Simulation summary

When the cobalt iron aluminum selenide CoFeAlSe4 in P4122 is calculated with r2SCAN shifted to the HSE06 gap, the refractive index at long wavelengths is 3.21, the electronic permittivity is 10.3, the refractive index at 589 nm is 3.51, the birefringence at long wavelengths is 0.082, the birefringence at 589 nm is 0.521 and the onset of direct absorption at 1 per μm is 1.84 eV.
We ran r2SCAN+rVV10 shifted to the HSE06 gap on N2H20B12 in Fm-3 and found that its refractive index at long wavelengths is 1.69, its electronic permittivity is 2.86, its refractive index at 589 nm is 1.71, its Abbe number is 42, its onset of direct absorption at 1 per μm is 7.50 eV and its calculated onset above band gap is 0.47 eV.
We ran r2SCAN+U shifted to the HSE06 gap on the magnesium nickel iridium oxide MgNi2IrO6 in R3 and found that its refractive index at long wavelengths is 3.42, its electronic permittivity is 11.7, its refractive index at 589 nm is 2.53, its birefringence at long wavelengths is 0.091, its birefringence at 589 nm is 0.193 and its onset of direct absorption at 1 per μm is 1.05 eV.
When the cesium potassium cadmium arsenide CsKCd2As2 in P4mm is calculated with r2SCAN+rVV10 shifted to the HSE06 gap, the refractive index at long wavelengths is 2.99, the electronic permittivity is 8.94, the refractive index at 589 nm is 3.45, the birefringence at long wavelengths is 0.233, the birefringence at 589 nm is 0.105 and the onset of direct absorption at 1 per μm is 0.97 eV.
When Na2Ba4W2O11 in Amm2 is calculated with r2SCAN shifted to the HSE06 gap, the refractive index at long wavelengths is 1.96, the electronic permittivity is 3.83, the refractive index at 589 nm is 2.00, the birefringence at long wavelengths is 0.047, the birefringence at 589 nm is 0.056 and the Abbe number is 31.
When Ag5GeO4 in P21/c is calculated with r2SCAN shifted to the HSE06 gap, the refractive index at long wavelengths is 2.57, the electronic permittivity is 6.61, the refractive index at 589 nm is 3.15, the birefringence at long wavelengths is 0.106, the birefringence at 589 nm is 0.458 and the onset of direct absorption at 1 per μm is 2.01 eV.
We ran r2SCAN+rVV10 shifted to the HSE06 gap on Y2GeSe4 in Fd-3m and found that its refractive index at long wavelengths is 3.00, its electronic permittivity is 9.03, its refractive index at 589 nm is 2.70, its onset of direct absorption at 1 per μm is 1.65 eV, its calculated onset above band gap is 0.01 eV and its onset of direct absorption at 10 per μm is 1.67 eV.
We ran r2SCAN shifted to the HSE06 gap on LiPTeO5 in P-1 and found that its refractive index at long wavelengths is 1.84, its electronic permittivity is 3.38, its refractive index at 589 nm is 1.87, its birefringence at long wavelengths is 0.147, its birefringence at 589 nm is 0.164 and its Abbe number is 35.